DFT results

formula & symmetry & system & method & remark & result \\
\hline
RbCuRhCl₆ & C2 & - & r2SCAN+U+rVV10 & - & electrons per atom (filled shells, Cl 3p) 5.4; band centre from the valence band top (filled shells, Cl 3p) -2.64 eV \\
BaBi₂F₁₂ & P1̄ & p-type carriers & r2SCAN+SOC & The holes are so heavy that they may hop rather than move in bands, which the calculation assumes & Seebeck coefficient at 900 K (doping 1e+18 per cm³) 940 μV/K; Seebeck coefficient at 900 K (doping 1e+19 per cm³) 742 μV/K; Seebeck coefficient at 900 K (doping 1e+20 per cm³) 544 μV/K; Seebeck coefficient at 900 K (doping 1e+21 per cm³) 345 μV/K \\
BaSr₃Zn & Pm3̄m & - & r²SCAN & - & elastic constant (C11) 32.7 GPa; elastic constant (C12) 5.8 GPa; elastic constant (C44) 8.1 GPa \\
Zn₂SnSiAs₄ & I4̄ & - & AMSET without the carriers' screening of phonons (r2SCAN's bands fitted to HSE06's, with spin-orbit coupling) & - & mobility of electrons at 300 K by AMSET 3895 cm²/(V s); peak power factor with electrons at 300 K by AMSET 9.8 μW/(cm K²); Seebeck coefficient with 10¹⁹ electrons per cm³ at 300 K by AMSET -80 μV/K; peak figure of merit with electrons at 300 K for an assumed lattice 0.25; mobility of electrons at 300 K by AMSET along the second-best axis 4137 cm²/(V s); rate at which polar phonons scatter electrons in the pure crystal at 300 K 4.7 per ps \\
Fm-3m LaTe(100) on R-3 CaSnO3(0001) & - & - & r2SCAN+rVV10 & this method failed a lab check: work of separation & work of separation 0.91 J/m² \\
rock-salt ZrC & - & - & LDA+U+SOC & - & density of states within about 0.4 eV of the Fermi level 0.157 states/eV per atom \\
MnCo₂CuN & P4/mmm & - & r²SCAN & - & electrons per atom (filled shells, Mn 3d) 5.6; band centre from the Fermi level (filled shells, Mn 3d) -2.90 eV; electrons per atom (filled shells, Co 3d) 7.7; band centre from the Fermi level (filled shells, Co 3d) -2.45 eV; electrons per atom (filled shells, Cu 3d) 9.7; band centre from the Fermi level (filled shells, Cu 3d) -2.97 eV \\
MnScInTe3 & Pnma & - & r2SCAN+rVV10 & - & sizes of spin moments (with spin-orbit coupling, Mn) 4.21 μB \\
Hf2Pd2Cu2InAl & P-4m2 & - & r²SCAN & - & interband ε2 (3 eV) 11; interband ε2 (5 eV) 13 \\
Na₂ScO₆Br & R3̄ & - & rVV10 & - & elastic Debye temperature 611.5 K \\
KBa2O & Cmme & - & r2SCAN+rVV10 & - & field gradient's asymmetry (O) 0.16 \\
P3̄m1 lanthanum oxysulfide (011̄1)/Pnma YCuS₂ (100) & - & - & r2SCAN+rVV10 & - & work of separation 0.832 J/m²; shortest distance across 2.16 Å; interface dipole -1.82 eV \\
YZrBi & I4/mmm & - & PET-OMAD-S (machine-learned potential) & - & energy of formation -0.66 eV/atom \\
CaFe2O4-type SrIn₂O₄ & - & - & derived from DFT (r2SCAN) & - & band gap of the r2SCAN run from which G0W0 starts 2.59 eV \\
Nb₅GaSn₂ & C2/c & (100)-oriented surface, film thickness 10.6 Å & HSE06 & doubtful: it includes the strain energy of another functional's geometry & surface energy 2.15 J/m2 \\
V₅Pt & C2/m & (010)-oriented surface & r²SCAN & - & work function 3.85 eV \\
PdAuZn4 & C2/m & - & r²SCAN & - & bulk modulus 128 GPa \\
Zn₂As₂O₇ & C2/c & - & HSE06 & - & calculated band gap 4.25 eV \\
ZnHPO₄·H₂O & P1 & (101̄)-oriented surface & r2SCAN+rVV10 & - & surface energy 0.72 J/m2 \\
AuPS4 & P-1 & (101) surface, ending in S over 2 S, from the bulk band edges & r2SCAN+rVV10 & - & surface ionization energy 5.96 eV \\
hexagonal GdInO₃ & - & Zr_{In} center, 1 out of 6 & GGA-PBEsol & - & substitution energy -4.08 eV \\
Li₂Sn₅ & P4/mbm & 119Sn nuclear gamma resonance (NGR) spectrum & r²SCAN & - & mean isomer shift against CaSnO3 or SnO2 2.40 mm/s \\
SiSn & F4̄3m & - & r²SCAN & - & density 4.482 g/cm³; mean distance to the nearest neighbour 2.604 Å; lattice constant a 6.014 Å; mean distance from Sn to its 4 nearest neighbours 2.604 Å \\
TlYSnBr₆ & P3̄1c & - & r2SCAN+rVV10 & - & field gradient Vzz (Tl) 1.50 ×10²¹ V/m²; field gradient's asymmetry (Tl) 0.00; field gradient Vzz (Y) -0.119 ×10²¹ V/m²; field gradient's asymmetry (Y) 0.00; field gradient Vzz (Sn) 0.80 ×10²¹ V/m²; field gradient's asymmetry (Sn) 0.00 \\